{"formula": "C16H14Ag4I5N", "sg": "No. 7", "xc": "r²SCAN+rVV10", "volume [Å³ per atom]": 14.6}
{"formula": "CuHg2GaSe4", "sg": "I-42m", "case": "at 300 K", "xc": "r²SCAN+rVV10", "lattice thermal conductivity [W/(m K)]": 1.0, "isotopically pure lattice thermal conductivity [W/(m K)]": 1.0, "lattice thermal conductivity in 100 nm grains [W/(m K)]": 0.83, "lattice thermal diffusivity [mm²/s]": 0.63, "isochoric heat capacity [MJ/(m³ K)]": 1.59, "heat capacity weighted anharmonic linewidth percent of frequency": 5.2}
{"formula": "V3S4Se2", "sg": "P3m1", "xc": "SOGGA11", "remark": "doubtful: it includes the strain energy of another functional's geometry", "formation energy [eV per atom]": -0.75}
{"formula": "TaNd3O7", "sg": "No. 20", "xc": "r2SCAN", "field gradient Vzz (Ta) [×10²¹ V/m²]": 25.9, "field gradient's asymmetry (Ta)": 0.19, "quadrupole coupling size (Ta) [MHz]": 1987, "highest NQR line (Ta) [MHz]": 424}
{"formula": "FeCl2F6", "sg": "R-3", "case": "at 6 GPa", "xc": "r²SCAN+D3(BJ)", "volume [Å³ per atom]": 12.5}
{"formula": "copper diphosphide (0 0 1)", "sg": "No. 14", "case": "outermost layer CuP, subsurface P, from the bulk band edges", "xc": "r2SCAN", "surface ionization energy [eV]": 5.09}
{"formula": "copper(I) sulfide (101) [P43212] deposited on Ba3As2O8 (01-12) [R-3m]", "xc": "r²SCAN+rVV10 with HSE06 band edges", "valence offset (film less substrate) [eV]": 3.16, "conduction offset (film less substrate) [eV]": -1.79}
{"formula": "TaNaOCl4", "sg": "No. 5", "xc": "DD-RSH-CAM", "theoretical band gap [eV]": 5.26}
{"formula": "RhV", "sg": "No. 51", "case": "fixed TaRh cell", "xc": "r2SCAN", "elastic Debye temperature [K]": 247.6}
{"formula": "Pd8Ca2As", "sg": "No. 38", "xc": "r2SCAN", "absorption of a small sphere in water (400 to 700 nm) [μm²/μm³]": 20, "absorption of a small sphere in water (700 to 1350 nm) [μm²/μm³]": 4.7}
{"formula": "B2 CuTi", "sg": "No. 221", "xc": "AM05+SOC", "remark": "doubtful: a missing or small moment may come from starting with too little spin, or none", "density of states within about 0.2 eV of the Fermi level [states/eV per atom]": 1.891}
{"formula": "CuMnLaP2", "sg": "No. 119", "xc": "r2SCAN", "electrons per atom (filled shells, La 5d)": 2.0, "electrons per atom (filled shells, La 4f)": 0.2, "band centre from the Fermi level (filled shells, La 4f) [eV]": -1.86, "electrons per atom (filled shells, Mn 3d)": 5.7, "band centre from the Fermi level (filled shells, Mn 3d) [eV]": -2.87, "electrons per atom (filled shells, Cu 3d)": 9.7}
{"formula": "CuP10", "sg": "No. 2", "case": "O substitutional on P (O(P)), atomic position 2i: 0.25, 0.91, 0.55", "xc": "HSE06", "transition level above valence band (+1/-1) [eV]": 1.31, "transition level below conduction band (+1/-1) [eV]": 0.36}
{"formula": "a-O-Ti (33.3 at.% Ti, balance O)", "case": "H substitutional on O (H(O)), mean of the individual site values, EF at the valence band top, Δμ = 0 relative to the H2 and O2 molecules", "xc": "r2SCAN", "remark": "the same calculation in HSE06 failed its lab check; a learned potential made the glass", "formation energy (charge +1) [eV]": 1.46, "formation energy (charge 0) [eV]": 4.30, "formation energy (charge -1) [eV]": 7.24}
{"formula": "PdCr3N", "sg": "No. 115", "xc": "r2SCAN", "theoretical band gap [eV]": 0.00}
{"formula": "NiZrHfSi2", "sg": "No. 12", "xc": "r2SCAN", "field gradient Vzz (Hf) [×10²¹ V/m²]": 9.11, "field gradient's asymmetry (Hf)": 0.40, "quadrupole coupling size (Hf) [MHz]": 742, "highest NQR line (Hf) [MHz]": 156, "field gradient Vzz (Zr) [×10²¹ V/m²]": -2.54, "field gradient's asymmetry (Zr)": 0.33}
{"formula": "Fe2YbGe2 (1 0 0)", "sg": "No. 139", "case": "7.7 Å thin film", "xc": "HISS", "remark": "doubtful: it includes the strain energy of another functional's geometry", "surface energy [J/m²]": 1.07}
{"formula": "LaY2InN", "sg": "P4/mmm", "xc": "r2SCAN", "field gradient Vzz (In) [×10²¹ V/m²]": 3.97, "field gradient's asymmetry (In)": 0.00, "quadrupole coupling size (In) [MHz]": 74.1, "highest NQR line (In) [MHz]": 12.3, "field gradient Vzz (N) [×10²¹ V/m²]": -1.53, "field gradient's asymmetry (N)": 0.00}
{"formula": "HfSiO4", "sg": "I41/amd", "xc": "PBEsol", "net magnetic moment [μB per atom]": 0.00}
{"formula": "Ba2In2O5", "sg": "P4/mmm", "case": "Hg substituting for In, 1 in 8", "xc": "PBEsol0", "remark": "doubtful", "net spin moment of the cell [μB]": 0.500, "largest spin moment on one atom [μB]": 0.111}
{"formula": "iron trigallide (1 0 0)", "sg": "No. 136", "case": "outermost layer FeGa2, subsurface FeGa2, from the bulk band edges", "xc": "r2SCAN", "surface ionization energy [eV]": 4.77}
{"formula": "wurtzite aluminum antimonide", "case": "p-type carriers", "xc": "HSE06 with spin–orbit coupling", "highest power factor over relaxation time (300 K) [×10¹⁰ W/(m K² s)]": 3.8, "highest power factor over relaxation time (600 K) [×10¹⁰ W/(m K² s)]": 12, "highest power factor over relaxation time (900 K) [×10¹⁰ W/(m K² s)]": 23}
{"formula": "MgCu2SiTe3S", "sg": "No. 8", "case": "P substitutional on Si (P(Si)), growth conditions most conducive to defect formation", "xc": "r²SCAN+rVV10 with HSE06 band edges", "formation energy with Fermi level in mid gap [eV]": 2.14}
{"formula": "silicon (100) [Fd-3m]/indium sulfide (001) [I41/amd]", "xc": "r²SCAN+rVV10", "work of separation [J/m²]": 1.29, "shortest distance across [Å]": 2.15, "interface dipole [eV]": 0.183}
{"formula": "AuRb3I2", "sg": "No. 139", "case": "neutral H interstitial (H(i)), calculated in a cell of 30 atoms", "xc": "r2SCAN", "net spin moment of the cell [μB]": 1, "largest spin moment on one atom [μB]": 0.144}
{"formula": "Hg2SiTe4", "sg": "No. 121", "xc": "HSE06", "theoretical smallest direct gap [eV]": 1.393}
{"formula": "americium", "sg": "No. 194", "xc": "r2SCAN", "states at the Fermi level per eV per atom of its element (Am 6d)": 0.61, "states at the Fermi level per eV per atom of its element (Am 5f)": 0.33}
{"formula": "CrZrSi2", "sg": "No. 55", "xc": "r2SCAN", "log moment slope with log volume": 3.62, "hydrostatic bulk modulus [GPa]": 134}
{"formula": "Rh3Ba8Se", "sg": "No. 166", "xc": "r²SCAN+rVV10", "energy above hull [meV/atom]": 50, "cohesive energy [eV/atom]": 3.67, "density [g/cm³]": 4.73}
{"formula": "Mn2Pd2Au5", "sg": "Cc", "xc": "r2SCAN", "electrons per atom (filled shells, Mn 3d)": 5.4, "band centre from the Fermi level (filled shells, Mn 3d) [eV]": -3.58, "electrons per atom (filled shells, Pd 4d)": 9.5, "band centre from the Fermi level (filled shells, Pd 4d) [eV]": -2.67, "electrons per atom (filled shells, Au 5d)": 9.7, "band centre from the Fermi level (filled shells, Au 5d) [eV]": -4.73}
{"formula": "K3H2F", "sg": "I4/mmm", "xc": "r2SCAN", "static dielectric constant": 6.7}
{"formula": "In2PbO5", "sg": "No. 63", "xc": "r²SCAN shifted to the HSE06 gap", "refractive index at long wavelengths": 2.09, "electronic permittivity": 4.37, "refractive index at 589 nm": 2.26, "birefringence at long wavelengths": 0.160, "birefringence at 589 nm": 0.190, "onset of direct absorption at 1 per μm [eV]": 2.32}